Simulation summary

lithium sodium tetraborate (Fdd2, orthorhombic) was studied in r²SCAN, where its elastic stiffness constant C<sub>44</sub> equals 66.6 GPa, its elastic stiffness constant C<sub>55</sub> equals 49.4 GPa and its elastic stiffness constant C<sub>66</sub> equals 62.2 GPa.
Sr2SiS8O28 (P21/c) was studied in r²SCAN, where its elastic stiffness constant C<sub>46</sub> equals -0.5 GPa.
Mg<sub>16</sub>AgAl<sub>12</sub> (Cm, monoclinic) was studied in r²SCAN, where its elastic stiffness constant C<sub>44</sub> equals 37.8 GPa, its elastic stiffness constant C<sub>55</sub> equals 23.0 GPa, its elastic stiffness constant C<sub>66</sub> equals 21.7 GPa, its elastic stiffness constant C<sub>15</sub> equals -1.4 GPa, its elastic stiffness constant C<sub>25</sub> equals 0.2 GPa and its elastic stiffness constant C<sub>35</sub> equals -2.5 GPa.
Within r²SCAN, VW<sub>2</sub>MoCr (P2<sub>1</sub>/m, monoclinic) is found to have an elastic stiffness constant C<sub>11</sub> of 409 GPa, an elastic stiffness constant C<sub>12</sub> of 149 GPa, an elastic stiffness constant C<sub>13</sub> of 163 GPa, an elastic stiffness constant C<sub>22</sub> of 400 GPa, an elastic stiffness constant C<sub>23</sub> of 185 GPa and an elastic stiffness constant C<sub>33</sub> of 377 GPa.
Within r²SCAN, MgNiRhSb (F-43m) is found to have an elastic stiffness constant C<sub>11</sub> of 158 GPa, an elastic stiffness constant C<sub>12</sub> of 137 GPa and an elastic stiffness constant C<sub>44</sub> of 71.2 GPa.
taaffeite (Mg<sub>3</sub>BeAl<sub>8</sub>O<sub>16</sub>) was studied in r²SCAN, where its elastic stiffness constant C<sub>11</sub> equals 375 GPa, its elastic stiffness constant C<sub>12</sub> equals 136 GPa, its elastic stiffness constant C<sub>13</sub> equals 98.1 GPa, its elastic stiffness constant C<sub>33</sub> equals 421 GPa and its elastic stiffness constant C<sub>44</sub> equals 103 GPa.
Within r²SCAN, copper nickel tin sulfide (P1, triclinic) is found to have an elastic stiffness constant C<sub>45</sub> of 1.8 GPa, an elastic stiffness constant C<sub>46</sub> of -2.7 GPa and an elastic stiffness constant C<sub>56</sub> of 11.0 GPa.
Within r²SCAN, Sc<sub>6</sub>SnGe<sub>2</sub>Te<sub>3</sub> (C2/m, monoclinic) is found to have an elastic stiffness constant C<sub>11</sub> of 142 GPa, an elastic stiffness constant C<sub>12</sub> of 28.7 GPa, an elastic stiffness constant C<sub>13</sub> of 31.6 GPa, an elastic stiffness constant C<sub>22</sub> of 119 GPa, an elastic stiffness constant C<sub>23</sub> of 58.3 GPa and an elastic stiffness constant C<sub>33</sub> of 116 GPa.
Within r²SCAN, YTiSi (P4/nmm, tetragonal) is found to have an elastic stiffness constant C<sub>11</sub> of 149 GPa, an elastic stiffness constant C<sub>12</sub> of 84.4 GPa, an elastic stiffness constant C<sub>13</sub> of 48.8 GPa, an elastic stiffness constant C<sub>33</sub> of 176 GPa, an elastic stiffness constant C<sub>44</sub> of 64.0 GPa and an elastic stiffness constant C<sub>66</sub> of 95.6 GPa.
ScZrZnAl (P4mm) was studied in r²SCAN, where its elastic stiffness constant C<sub>11</sub> equals 129 GPa, its elastic stiffness constant C<sub>12</sub> equals 78.6 GPa, its elastic stiffness constant C<sub>13</sub> equals 85.3 GPa, its elastic stiffness constant C<sub>33</sub> equals 116 GPa, its elastic stiffness constant C<sub>44</sub> equals 92.1 GPa and its elastic stiffness constant C<sub>66</sub> equals 79.6 GPa.
YTi<sub>3</sub>Bi<sub>4</sub> (Fmmm, orthorhombic) was studied in r²SCAN, where its elastic stiffness constant C<sub>11</sub> equals 155 GPa, its elastic stiffness constant C<sub>12</sub> equals 39.1 GPa, its elastic stiffness constant C<sub>13</sub> equals 37.6 GPa, its elastic stiffness constant C<sub>22</sub> equals 138 GPa, its elastic stiffness constant C<sub>23</sub> equals 49.2 GPa and its elastic stiffness constant C<sub>33</sub> equals 146 GPa.
Within r²SCAN+rVV10, Ba<sub>3</sub>Cu<sub>4</sub>Sb<sub>4</sub> (C2/m, monoclinic) is found to have an elastic stiffness constant C<sub>11</sub> of 103 GPa, an elastic stiffness constant C<sub>12</sub> of 39.2 GPa, an elastic stiffness constant C<sub>13</sub> of 33.6 GPa, an elastic stiffness constant C<sub>22</sub> of 114 GPa, an elastic stiffness constant C<sub>23</sub> of 28.2 GPa and an elastic stiffness constant C<sub>33</sub> of 81.0 GPa.
Cu<sub>2</sub>HfTe<sub>2</sub>Se (C2/m, monoclinic) was studied in r²SCAN, where its elastic stiffness constant C<sub>11</sub> equals 98.7 GPa, its elastic stiffness constant C<sub>12</sub> equals 28.8 GPa, its elastic stiffness constant C<sub>13</sub> equals 27.5 GPa, its elastic stiffness constant C<sub>22</sub> equals 107 GPa, its elastic stiffness constant C<sub>23</sub> equals 30.7 GPa and its elastic stiffness constant C<sub>33</sub> equals 71.2 GPa.
CuMg<sub>2</sub>O<sub>3</sub> (C2/m, monoclinic) was studied in r²SCAN, where its elastic stiffness constant C<sub>44</sub> equals 107 GPa, its elastic stiffness constant C<sub>55</sub> equals 84.8 GPa, its elastic stiffness constant C<sub>66</sub> equals 137 GPa, its elastic stiffness constant C<sub>15</sub> equals -38.3 GPa, its elastic stiffness constant C<sub>25</sub> equals -11.5 GPa and its elastic stiffness constant C<sub>35</sub> equals -52.9 GPa.
CaBi<sub>2</sub>O<sub>5</sub> (Pbca, orthorhombic) was studied in r²SCAN, where its elastic stiffness constant C<sub>44</sub> equals 31.0 GPa, its elastic stiffness constant C<sub>55</sub> equals 50.2 GPa and its elastic stiffness constant C<sub>66</sub> equals 50.5 GPa.
Y<sub>6</sub>Ge<sub>3</sub>SeS<sub>2</sub> (C2/m, monoclinic) was studied in r²SCAN, where its elastic stiffness constant C<sub>46</sub> equals -11.0 GPa.